We ran DFT-r2SCAN on Ta2Pd9Au (P4/mmm, tetragonal) and found that its bulk modulus K is 201 GPa.
We ran DFT-r2SCAN on MnInAlS4 (Imma, orthorhombic) and found that its hole effective mass along [100] is 0.64 mₑ and its hole effective mass along the b axis is 0.66 mₑ.
When the monoclinic BiSe2(100)/tetragonal BaWO4(001) interface is calculated with r²SCAN+rVV10 with HSE06 band edges, the valence band offset ΔE_v (positive if lower in the substrate) is 3.26 eV and the conduction band offset ΔE_c (positive if lower in the substrate) is -2.01 eV.
When ZnGeAsP (Cc, monoclinic) is calculated with DFT-r2SCAN, the powder SHG coefficient is 109 pm/V, the maximum SHG coefficient d for parallel pump and harmonic polarizations is 163 pm/V and the Miller coefficient is 0.086 pm/V.
When Mn on Mg's site in AgMg2GaS4 (I-42m) (in the growth that favours it most) is calculated with r²SCAN with HSE06 band edges, the formation energy at the VBM for charge state -1 is 3.77 eV.
When Co2Rh5Ir3 (C2/m) is calculated with DFT-r2SCAN, the Co–Rh nearest-neighbor distance is 2.63 Å, the Rh–Ir nearest-neighbor distance is 2.63 Å and the NN Ir–Ir separation is 2.68 Å.
We ran DFT-HSE06 on Ba2TmMoO6 (I4/mmm, tetragonal) (remark: 4f levels left out) and found that its calculated band gap is 1.19 eV.
We ran r²SCAN with hybrid band edges on GaN with an a-Ti0.8Ba0.2O1.8 overlayer (remark: a learned potential made the glass; this method failed a lab check: barrier for electrons) and found that its conduction-edge offset (insulator relative to the semiconductor) is 1.053 eV.